First-principles data

According to r²SCAN, cubic TaMn4Rh intermetallic (#216) has a conventional cell volume (Z = 4) of 292.0 Å³ and a volume per atom of 12.17 Å³.
According to EAM (force field), rhombohedral Co2Pt3Ni2 intermetallic (#160) has a conventional cell volume (hexagonal axes) of 268.0 Å³ and a number of atoms in the cell of 21.
According to r²SCAN, TiNb2TaC4 (Pmm2) has a conventional cell volume (8 atoms) of 87.62 Å³.
At the r2SCAN+U level, tetragonal radium lanthanum iron oxide RaLaFeO4 (#107) shows a conventional cell volume (14 atoms) of 217.0 Å³ and a volume per atom of 15.50 Å³.
According to GGA-PBEsol, triclinic Hf1 Nb5 S12 Ta1 Zr1 (#1) has a conventional cell volume of 407.5 Å³ and a number of formula units Z of 1.
According to r²SCAN, Ni2VGa (Fm-3m) has a conventional cell volume (16 atoms) of 189.1 Å³.
According to HSE, monoclinic As1 O6 Sb1 Sc2 (#6) has a conventional cell volume of 147.0 Å³ and a number of atoms in the cell of 10.
According to r²SCAN, monoclinic NiZnBi intermetallic (#11) has a conventional cell volume of 108.4 Å³, a number of atoms in the cell of 6 and a volume per atom of 18.07 Å³.
According to GGA-PBEsol, triclinic tungsten aluminum indium oxide W4Al3InO16 (#2) has a conventional cell volume of 255.3 Å³ and a number of atoms in the cell of 24.
According to r2SCAN+rVV10, HgZn3Te4 (Pmn21) has a conventional cell volume of 473.4 Å³ and a number of formula units Z of 2.
According to optPBE-vdW, monoclinic lanthanum niobium carbide La2Nb2C3 (#12) has a conventional cell volume (Z = 2) of 249.5 Å³ and a volume per atom of 17.82 Å³.
At the MS1 level, CaRuPtSi2 (I-4m2) shows a conventional cell volume of 167.8 Å³ and a number of atoms in the cell of 10.
According to GGA-PBE, L12 ScIr3 has a conventional cell volume (Z = 1) of 61.38 Å³ and a volume per atom of 15.35 Å³.
According to r²SCAN, Ti2AlSn (I-4m2) has a conventional cell volume of 141.3 Å³, a number of formula units Z of 2 and a volume per atom of 17.66 Å³.
At the optB86b-vdW level, tetragonal cadmium platinum antimonide CdPt5Sb (#123) shows a conventional cell volume of 123.2 Å³ and a number of atoms in the cell of 7.
According to r2SCAN+U, orthorhombic barium iron oxide BaFe2O4 (#40) has a conventional cell volume of 455.8 Å³ and a number of formula units Z of 4.